We ran rigid-ion Morse (force field) on ordered Ba₀.₅Sr₀.₅ZrO₃ (Amm2) ((100) biaxial strain, ε = -2%) and found that its average volume per atom is 14 Å³/atom.
We ran HSE06 on Ag4 La3 Pd4 (Immm) and found that its calculated E_gap is 0.0 eV.
When the 4f core orbital of iridium in Ir1 O6 Pt1 Sr2 (C2/m) (reference: iridium, in space group 225) is calculated with r²SCAN, the initial-state contribution to the core-level shift is 1.77 eV.
We ran HSE06 on H at an interstitial site in La3 N1 O1 S2 (C2/m) and found that its (+1/-1) level relative to the valence band maximum is 2.36 eV and its (+1/-1) level's depth below the conduction band minimum is 0.57 eV.
When a film of PbTiO₃ (100) (P4mm) on SrF₂ (110) (Fm-3m) is calculated with r²SCAN+rVV10 with HSE06 band edges, the valence band lineup (film measured from the substrate) is 3.26 eV and the conduction band lineup (film measured from the substrate) is -2.95 eV.
We ran r²SCAN on a neutral Mg vacancy in ilmenite-type MgGeO3 (R-3) (Mg-rich) and found that its E_form is 9.7 eV.
We ran r²SCAN+rVV10 and r²SCAN on Cd2 Mg1 Se3 (Imm2) and found that its k²_max (thickness-shear mode) is 3.0 %, its maximum e31,f is 0.26 C m⁻² and its maximum piezoelectric energy-harvesting figure of merit (FOM) is 0.9 GPa.
When ordered ScHf₀.₂₅Zr₀.₇₅ (C2/m) is calculated with r²SCAN, the maximum ρλ over the transport axes is 14.2 ×10⁻¹⁶ Ω m² and the charge-current spin polarization Pj is -6 %.
We ran r²SCAN+rVV10 on Fr2 S3 Zr1 (Cmcm) and found that its E_hull is 0.0 meV/atom, its density is 5.09 g/cm3 and its formation enthalpy with spin-orbit coupling is -1.741 eV/atom.
When Li2 Mn2 Ni1 O8 Ti1 (C2/m) is calculated with r²SCAN+U, the mh* (18° from c*) is 1.2 m_0 and the hole effective mass along the b axis is 3.1 m_0.
We ran r²SCAN on PdGe on AlGaN₂ (000-1) and found that its interfacial energy γ is 1.98 J m-2.
We ran r²SCAN+rVV10 on Al1 Ca1 Rb1 Te3 (Cmcm) and found that its band center ε_5p − E_VBM of occupied Te states is -1.74 eV.